Nb7Ir6 (R-3m) by r²SCAN+rVV10 -> unit-cell volume (hexagonal axes, Z = 3) 637.3 Å³
Ba2Ir3O8 (C2/m) by r2SCAN -> unit-cell volume (26 atoms) 394.9 Å³
Sc2Pd2HgAu (Amm2) by WC -> unit cell volume (Z = 2) 212.2 Å³
SrAg2 (C2/m) by HSE06 -> cell volume 318.2 Å³, number of atoms in the cell 12
La4Y6Pd3Pt (P1) by r2SCAN -> cell volume (14 atoms) 399.3 Å³
ZrAu2Zn (P4/mmm) by MACE-MPA-0 (machine-learned potential) -> volume of the conventional unit cell (4 atoms) 71.96 Å³
TbAl4 (Imma) by r2SCAN -> unit cell volume 376.8 Å³, number of formula units Z 4, volume per atom 18.84 Å³
Al5PAs4 (I-4) by GFN1-xTB (tight binding) -> volume of the unit cell 431.4 Å³, number of formula units Z 2, volume per atom 21.57 Å³
ordered Cd0.2Zn0.8Se0.8S0.2 (R3m) by r²SCAN+rVV10 -> cell volume V (hexagonal axes) 687.6 Å³, number of atoms in the cell 30
Ba2CaWSe6 (I4/m) by PBEsol -> unit cell volume (20 atoms) 548.6 Å³
GaB3N2P2 (P3m1) by GFN1-xTB (tight binding) -> unit-cell volume (8 atoms) 85.29 Å³, volume per atom 10.66 Å³
WAs (I4_1md) by PET-OMAD-S (machine-learned potential) -> unit cell volume (Z = 4) 127.8 Å³
SiIn (I-4m2) by PBEsol -> unit-cell volume 83.74 Å³, number of atoms in the cell 4
RbBeCrS3 (Cmcm) by r2SCAN -> conventional cell volume (Z = 4) 493.0 Å³
AlCl3 (aluminum chloride) (R-3) by rev-vdW-DF2 -> cell volume (hexagonal axes) 528.0 Å³, number of atoms in the cell 24, volume per atom 22.00 Å³
rock-salt bismuth monoselenide by r²SCAN+rVV10 -> unit cell volume 226.4 Å³, number of formula units Z 4
Ga2NP (P-6m2) by vdW-DF2 (remark: doubtful: it relaxed to a cell whose proportions differ from the given one's by over 8%) -> volume of the conventional unit cell 88.49 Å³, number of atoms in the cell 4
NbIrSi (F-43m) by HSE06 -> cell volume (12 atoms) 204.6 Å³, volume per atom 17.05 Å³
SrCo2Al9 (P6/mmm) by rMS-RPBEl -> cell volume (12 atoms) 211.9 Å³
tetragonal barium peroxide by PBE -> cell volume V (Z = 2) 101.9 Å³
Sc2TaNbGe2 (P-4m2) by PBEsol -> unit-cell volume 110.8 Å³, number of formula units Z 1, volume per atom 18.46 Å³
YOs2B2 (Fddd) by r2SCAN -> cell volume 582.0 Å³, number of atoms in the cell 40
RbVWCl6 (Cm) by r²SCAN+U+rVV10 -> conventional cell volume 510.1 Å³, number of formula units Z 2
ZrTi5AgIn (Pmm2) by SevenNet-l3i5 (machine-learned potential) -> unit cell volume 146.8 Å³, number of formula units Z 1, volume per atom 18.36 Å³
ordered In0.2Ga0.8Bi (I-4m2) by r2SCAN -> conventional cell volume 666.6 Å³, number of atoms in the cell 20
GaAlP2 (Pmc21) by PBEsol -> unit-cell volume 162.4 Å³, number of formula units Z 2
ArTl2F6 (Fm-3m) by r2SCAN -> unit cell volume 651.6 Å³, number of formula units Z 4, volume per atom 18.10 Å³
ZrTi2Ge (Cmcm) by r2SCAN -> unit cell volume 288.8 Å³, number of atoms in the cell 16, volume per atom 18.05 Å³
MnCr6Al6 (Immm) by PBEsol -> conventional cell volume (Z = 2) 356.8 Å³, volume per atom 13.72 Å³
CsBe4P3 (P4/mmm) by r2SCAN -> unit-cell volume 137.0 Å³, number of formula units Z 1
ordered Ge0.5Sn0.5S0.75Se0.25 (Pm) by SOGGA -> volume of the conventional unit cell (8 atoms) 172.8 Å³
WPtAl2 (P4/mmm) by AM05+SOC -> cell volume (4 atoms) 57.65 Å³